compound & symmetry & system & theory & remark & result \\
\hline
BiTeO$_4$ & C2 & vacant O site, 4c site (0.1, 0.3, 0.36), most favorable growth conditions for this defect & r²SCAN with HSE06 band edges & further charges may be stable & formation energy (E$_F$ = E$_g$/2) 0.83 eV \\
Hg$_2$Cd$_2$S$_3$Se & Pmm2 & - & PBEsol & - & median photon energy of the optical transitions 3.186 eV \\
Fr$_2$NaI & P4/mmm & - & r²SCAN+rVV10 & - & EFG V$_{zz}$ (I) 2.49 ×10²¹ V/m²; electric field gradient asymmetry η at the iodine nucleus 0.00; I quadrupolar coupling constant C$_Q$ (absolute value) 41.4 MHz; highest nuclear quadrupole resonance frequency of iodine 12.4 MHz \\
CsLiY$_2$S$_4$ & Cmcm & - & r²SCAN+rVV10 & - & formation enthalpy -2.14 eV/atom \\
Na$_3$Lu(PO$_4$)$_2$ & Pnnm & - & r²SCAN0 & - & computed E$_g$^dir 7.93 eV; calculated density 4.31 g cm⁻³; decomposition energy (negative if stable) 16 meV/atom \\
Mo$_4$Al$_3$ & P6/mmm & - & r²SCAN+SOC & - & formation enthalpy -0.16 eV/atom \\
ScInSe2 & P-3m1 & on the lattice of ScInTe2 & PBEsol & - & Voigt–Reuss–Hill shear modulus 12.33 GPa; Young's modulus E in the Hill approximation 30.52 GPa; single-crystal elastic constant C11 45.21 GPa; single-crystal elastic constant C12 7.51 GPa; single-crystal elastic constant C13 5.67 GPa; single-crystal elastic constant C33 46.28 GPa \\
HfTaW$_{14}$ & Cmmm & - & r2SCAN & - & plasma frequency ω$_p$ 5.97 eV; rms Fermi velocity ⟨v_F²⟩^(1/2) 7.90 ×10⁵ m/s; product of electrical resistivity ρ and carrier mean free path λ 12.0 ×10⁻¹⁶ Ω m²; smallest intraband plasma frequency 5.90 eV; max. plasma freq. 6.05 eV; resistivity–mean free path product along the best axis 11.5 ×10⁻¹⁶ Ω m² \\
AuRhGeS$_4$ & Imma & - & HSE06 & - & computed minimum direct band gap 1.379 eV; harmonic mean of the directional hole effective masses 0.733 mₑ; median photon energy of the optical transitions 4.013 eV \\
AgAuTeSe$_3$ & P2$_1$/m & - & r²SCAN+rVV10 & - & ε″ (interband, 0.5 eV) 0.03; ε″ (interband, 0.75 eV) 2.3; ε″ (interband, 1 eV) 8.4; ε″ (interband, 1.25 eV) 15; ε″ (interband, 1.5 eV) 21; ε″ (interband, 2 eV) 15 \\
Cu$_2$AuAsS$_4$ & I$\bar{4}$2m & - & r2SCAN & - & real dielectric function ε$_1$(633 nm) 8.3; imaginary dielectric function ε$_2$(633 nm) 4.6 \\
Cs2LaNdSe4 & P2/m & (20-1) surface & r²SCAN+rVV10 & - & surface energy σ 0.55 J m⁻² \\
Mn$_6$InGa$_3$Al$_2$ & Cm & - & PBEsol & - & formation enthalpy -0.09 eV/atom \\
Cd$_7$S$_3$SeTe$_3$ & R3m & - & PET-OMat-S (machine-learned potential) & - & min. optical phonon freq. at Γ (imag. as negative) 17.08 cm^-1 \\
Li$_2$CdSiSe$_4$ & I$\bar{4}$ & -2.4% [100] uniaxial strain & HSE06 & - & computed minimum direct band gap 3.427 eV; total energy per atom referenced to zero strain 1.330 meV/atom; σ$_{uniaxial}$ (tensile > 0) -0.714 GPa \\
Nd3ReO7 & Cmcm & (101) surface, ending in O over O and O & r2SCAN & - & work function 3.55 eV \\